Q: What does DFT (PBEsol) give for NaMg2AlS4 (I-42m) (+2.4% biaxial strain in the (100) plane)?
A: The softest optical mode frequency at q = 0 (negative if unstable) is 105.8 cm^-1, the mean clamped-ion dielectric constant is 4.109 and the zero-frequency electronic refractive index (directional average) is 2.027.

Q: What does HSE06 hybrid DFT give for Pt-site vanadium in PtSm2BaO5 (P4/mbm) (remark: 4f levels left out)?
A: The transition level ε(+1/+2) measured from the VBM is 0.83 eV, the transition level ε(+1/+2) measured down from the CBM is 3.07 eV, the transition level ε(0/+1) measured from the VBM is 2.09 eV, the transition level ε(0/+1) measured down from the CBM is 1.81 eV, the transition level ε(-2/0) measured from the VBM is 3.11 eV and the transition level ε(-2/0) measured down from the CBM is 0.79 eV.

Q: What does r2SCAN meta-GGA give for ZnIrSc2 (P4/mmm)?
A: The average interband dielectric loss factor ε″ over the 800–2500 nm band is 29.

Task: estimate the r2SCAN meta-GGA result for NbSnS2 (P6_3/mmc).
Answer: maximum phonon energy 52 meV

Q: What does r2SCAN with HSE06 band edges give for Lu-site Mg (Mg_Lu) in Lu3Ga5O12 garnet (remark: further charges may be stable)?
A: The number of unpaired spins in charge state 0 is 1 and the number of unpaired spins in charge state -1 is 0.00.

Task: estimate the r2SCAN meta-GGA result for Cr4InMnSe8 (F-43m).
Answer: magnetic moment 1.28 Bohr magnetons per atom

Task: estimate the r2SCAN+rVV10 result for Y6SbTe3Se2 (C2/m).
Answer: theoretical E_gap with SO coupling 0.00 eV

Q: What does r2SCAN meta-GGA give for IrSrB (Cmce)?
A: The crystallographic density D_x is 8.16 g/cc.

Q: What does r2SCAN with HSE06 band edges give for O vacancy in BaLa2In2O7 (P42/mnm) (site 8j at 0.31 0.31 0.29) (remark: further charges may be stable)?
A: The 0–0 transition energy for hole capture starting from charge state +1 is 2.79 eV, the relaxation energy for hole capture in charge state +1 is 0.82 eV, the mean phonon energy ħω for hole capture at q = +1 is 48 meV, the HR factor S, lower limit (h⁺ capture, charge state +1) is 17.1, the classical activation energy for non-radiative capture of a hole by the defect with charge +1 is 1.19 eV and the peak photon energy emitted if hole capture by the +1 charge state is radiative is 1.97 eV.

Task: estimate the r2SCAN meta-GGA result for Li3PaS4 (P2/c).
Answer: magnetic moment 0.00 Bohr magnetons per atom

Q: What does r2SCAN meta-GGA give for Nd3TaO7 (C2221)?
A: The maximum longitudinal piezoelectric stress coefficient is 0.15 C m⁻², the largest longitudinal piezoelectric charge coefficient is 0.9 pC/N, the maximum shear piezoelectric coefficient d is 3.3 pC/N, the abs(d_h) is 0.0 pC/N, the effective g_33 along the optimum direction is 4.1 mV m/N and the maximum k_t² is 0.0 %.

Task: estimate the r2SCAN meta-GGA result for Sc5CsS8 (C2/m) (at 300 K).
Answer: force from third-order IFCs as % of that from second-order IFCs at classical thermal displacements 18, four-phonon percentage of the total scattering rate of heat-carrying phonons 9 and percentage contribution of tunneling to thermal conductivity 7

Q: What does r2SCAN shifted to the HSE06 gap give for Al11ZnLaO19 (P6_3mc)?
A: The refractive index n (λ → ∞) is 1.73, the electronic contribution to the dielectric constant is 3.00, the real refractive index (589 nm) is 1.74, the birefringence Δn at long wavelengths is 0.004, the 589 nm birefringence is 0.005 and the V-number is 80.

Task: estimate the r2SCAN+rVV10 result for ThBaBr6 (Pmma).
Answer: phonon contribution to the Helmholtz free energy (T = 50 K) 18 meV per atom, phonon contribution to the Helmholtz free energy (T = 100 K) 10 meV per atom, phonon contribution to the Helmholtz free energy (T = 200 K) -19 meV per atom, phonon contribution to the Helmholtz free energy (T = 298 K) -60 meV per atom, phonon contribution to the Helmholtz free energy (T = 600 K) -231 meV per atom and phonon contribution to the Helmholtz free energy (T = 1000 K) -517 meV per atom

Task: estimate the r2SCAN meta-GGA result for AgCuGa2Se4 (I-4).
Answer: largest ω_LO among the polar modes 264 cm^-1

Task: estimate the r2SCAN meta-GGA result for D022 Ga3Nb.
Answer: magnetic moment 0.00 Bohr magnetons per atom

Q: What does HSE06 hybrid DFT give for NiFeCo2Zr2 (C2/m) (on the lattice of Zr2Co2NiPd)?
A: The electronic DOS in a window of about ±0.2 eV centered on the Fermi energy is 0.514 states/eV per atom, the DOS spin polarization near E_F is 16.55 % and the highest spin moment of any atom is 3.166 μ_B.

Task: estimate the r2SCAN meta-GGA result for the AgSiF5(110) surface (C2/c) (outermost layer F, subsurface Ag and, on the other side, outermost layer F, subsurface F).
Answer: surface energy γ̄ (mean of top and bottom surfaces) 0.27 J/m², offset of occupied surface levels above the VB edge 0.18 eV, empty surface state depth below E_C 0.36 eV and directionally averaged mean tensile surface stress f 0.0 N/m

Task: estimate the HSE06 hybrid DFT result for Ba2CuTeS5 (Cmc21).
Answer: max abs(m) in Cu atomic spheres 0.40 μ_B and max abs(m) in S atomic spheres 0.12 μ_B

Q: What does r2SCAN meta-GGA give for Al4Ni2Sc5 (Pbam)?
A: The Sc-3d N(E_F) per eV per Sc atom is 0.77, the Ni-3d N(E_F) per eV per Ni atom is 0.26 and the Al-3p N(E_F) per eV per Al atom is 0.33.

Task: estimate the HSE06 + spin-orbit coupling result for holes in Bi2AgSe3Cl (P2_1/m).
Answer: S (300 K, doping 1e+18 cm⁻³) 629 μV/K, S (300 K, doping 1e+19 cm⁻³) 432 μV/K, S (300 K, doping 1e+20 cm⁻³) 242 μV/K and S (300 K, doping 1e+21 cm⁻³) 74 μV/K

Q: What does r2SCAN meta-GGA give for MnGe2 (I4/mcm)?
A: The abs. cross section per particle volume (small sphere in water, 400–700 nm) is 9.4 μm²/μm³ and the abs. cross section per particle volume (small sphere in water, 700–1350 nm) is 4.6 μm²/μm³.

Q: What does r2SCAN meta-GGA give for In4Pd2Sc (P4/mmm)?
A: The interband imaginary permittivity ε″ at 0.5 eV is 70, the interband imaginary permittivity ε″ at 0.75 eV is 34, the interband imaginary permittivity ε″ at 1 eV is 25, the interband imaginary permittivity ε″ at 1.25 eV is 23, the interband imaginary permittivity ε″ at 1.5 eV is 20 and the interband imaginary permittivity ε″ at 2 eV is 16.

Q: What does r2SCAN+rVV10 with HSE06 band edges give for Fm-3m Ag(110) on Fd-3m Lu2Sn2O7(110) (remark: this method failed a lab check: a barrier's change between two metals on one substrate)?
A: The E_c − E_F at the interface is 1.41 eV and the E_F − E_v at the interface is 3.04 eV.

Q: What does r2SCAN meta-GGA give for Sn5GaIn (P4/mmm)?
A: The unscreened Drude plasma energy is 7.49 eV, the minimum unscreened plasma energy over polarizations is 7.32 eV, the lowest bulk plasmon energy is 12.90 eV, the quasi-static Q_LSPR (−ε_1/ε_2) at 633 nm is 1.5, the α_s (opaque sample) is 15 % and the T_vis of a 10 nm film is 11 %.

Task: estimate the r2SCAN+rVV10 result for Ag3TeSe3Cl (R3m).
Answer: ΔE_f -0.20 eV per atom

Q: What does r2SCAN + spin-orbit coupling give for free carriers (electrons) in In2AgSbTe2 (Cmc2_1) (remark: The undoped crystal's own electrons and holes change the coefficient by 10 μV/K or more up to 10¹⁸ per cm³ at 600 K and up to 10¹⁹ at 900 K, and the second set's often at heavier doping and lower temperature too. Those values hang on the gap, and on giving electrons and holes the same relaxation time. r2SCAN usually makes a gap too narrow. HSE06 gives these bands a gap of 0.35 eV)?
A: The S (300 K, doping 1e+18 cm⁻³) is -175 μV/K, the S (300 K, doping 1e+19 cm⁻³) is -56 μV/K and the S (300 K, doping 1e+20 cm⁻³) is -75 μV/K.

Task: estimate the r2SCAN and r2SCAN+rVV10 result for AuLaS2 (Pnnm).
Answer: static k value 26.2

Task: estimate the DFT (PBEsol) result for the Mo8V3(100) surface (C2/m) (14.1 Å film).
Answer: vacuum work function 4.41 eV

Q: What does r2SCAN meta-GGA give for Sc8Co2Sn (C2/m)?
A: The density of states at the Fermi level with spin-orbit coupling is 0.73 per eV per atom.

Task: estimate the r2SCAN meta-GGA result for Ir2RhCo2Ca2B4 (Fmmm).
Answer: modulus of rigidity (G) 84.3 GPa, Young's modulus E 219 GPa, ν 0.30, crystallographic density D_x 8.43 g/cc, bulk modulus 179 GPa and A_U 0.39

Task: estimate the HSE06 + spin-orbit coupling result for Cu2ZnGeTe4 (I-42m).
Answer: S_undoped(300 K) -104 μV/K, S_undoped(600 K) -69 μV/K and S_undoped(900 K) -47 μV/K